Simulation summary

Sn2SiS4 (P2_1/c, no. 14)
functional: r²SCAN+rVV10
Pugh ratio (K/G): 1.60
v_l: 3.21 km s⁻¹
sound velocity v_T (shear mode): 1.87 km s⁻¹
mean sound velocity v_m: 2.08 km s⁻¹
θ_Debye: 213 K
amorphous limit of the lattice thermal conductivity: 0.46 W/(m·K)

GaNbO4 (I-4)
functional: r²SCAN+rVV10
Pugh ratio (K/G): 0.82
v_l: 2.43 km s⁻¹
sound velocity v_T (shear mode): 1.66 km s⁻¹
mean sound velocity v_m: 1.80 km s⁻¹
θ_Debye: 188 K
amorphous limit of the lattice thermal conductivity: 0.39 W/(m·K)

PdSc6P2S3 (C2/m, no. 12)
functional: r2SCAN
remark: metallic, and in good metals electrons carry most of the heat
Pugh ratio (K/G): 1.77
v_l: 6.60 km s⁻¹
sound velocity v_T (shear mode): 3.74 km s⁻¹
mean sound velocity v_m: 4.16 km s⁻¹
θ_Debye: 469 K
amorphous limit of the lattice thermal conductivity: 1.1 W/(m·K)

PtY2Ge2 (C2/m, no. 12)
functional: r2SCAN
remark: metallic, and in good metals electrons carry most of the heat
Pugh ratio (K/G): 1.87
v_l: 4.62 km s⁻¹
sound velocity v_T (shear mode): 2.58 km s⁻¹
mean sound velocity v_m: 2.88 km s⁻¹
θ_Debye: 311 K
amorphous limit of the lattice thermal conductivity: 0.72 W/(m·K)

ZrHf2Sc3N6 (C2/m, no. 12)
functional: r2SCAN
remark: metallic, and in good metals electrons carry most of the heat
Pugh ratio (K/G): 1.33
v_l: 7.77 km s⁻¹
sound velocity v_T (shear mode): 4.76 km s⁻¹
mean sound velocity v_m: 5.25 km s⁻¹
θ_Debye: 692 K
amorphous limit of the lattice thermal conductivity: 1.9 W/(m·K)

CsTiBr3 (C2/m)
functional: r²SCAN+U+rVV10
Pugh ratio (K/G): 2.45
v_l: 2.56 km s⁻¹
sound velocity v_T (shear mode): 1.32 km s⁻¹
mean sound velocity v_m: 1.47 km s⁻¹
θ_Debye: 138 K
amorphous limit of the lattice thermal conductivity: 0.29 W/(m·K)

Mn2LaSi2B (P4/mmm, no. 123)
functional: r2SCAN
remark: metallic, and in good metals electrons carry most of the heat
Pugh ratio (K/G): 1.26
v_l: 6.39 km s⁻¹
sound velocity v_T (shear mode): 3.97 km s⁻¹
mean sound velocity v_m: 4.37 km s⁻¹
θ_Debye: 520 K
amorphous limit of the lattice thermal conductivity: 1.3 W/(m·K)

Ir6Ti5Sc (Immm, no. 71)
functional: r2SCAN
remark: metallic, and in good metals electrons carry most of the heat
Pugh ratio (K/G): 2.61
v_l: 5.14 km s⁻¹
sound velocity v_T (shear mode): 2.59 km s⁻¹
mean sound velocity v_m: 2.90 km s⁻¹
θ_Debye: 349 K
amorphous limit of the lattice thermal conductivity: 0.94 W/(m·K)

Ga3CuY2 (Pmm2, no. 25)
functional: r2SCAN
remark: metallic, and in good metals electrons carry most of the heat
Pugh ratio (K/G): 1.51
v_l: 4.99 km s⁻¹
sound velocity v_T (shear mode): 2.96 km s⁻¹
mean sound velocity v_m: 3.28 km s⁻¹
θ_Debye: 361 K
amorphous limit of the lattice thermal conductivity: 0.83 W/(m·K)

SnAuLaSr (F-43m, no. 216)
functional: r2SCAN
remark: metallic, and in good metals electrons carry most of the heat
Pugh ratio (K/G): 2.04
v_l: 3.33 km s⁻¹
sound velocity v_T (shear mode): 1.82 km s⁻¹
mean sound velocity v_m: 2.03 km s⁻¹
θ_Debye: 194 K
amorphous limit of the lattice thermal conductivity: 0.40 W/(m·K)

Ga4As3N (P-43m)
functional: r2SCAN
remark: metallic, and in good metals electrons carry most of the heat
Pugh ratio (K/G): 1.68
v_l: 5.34 km s⁻¹
sound velocity v_T (shear mode): 3.08 km s⁻¹
mean sound velocity v_m: 3.42 km s⁻¹
θ_Debye: 379 K
amorphous limit of the lattice thermal conductivity: 0.89 W/(m·K)

Sc4CBi2N (P-3m1, no. 164)
functional: r2SCAN
remark: metallic, and in good metals electrons carry most of the heat
Pugh ratio (K/G): 1.91
v_l: 4.92 km s⁻¹
sound velocity v_T (shear mode): 2.73 km s⁻¹
mean sound velocity v_m: 3.05 km s⁻¹
θ_Debye: 344 K
amorphous limit of the lattice thermal conductivity: 0.83 W/(m·K)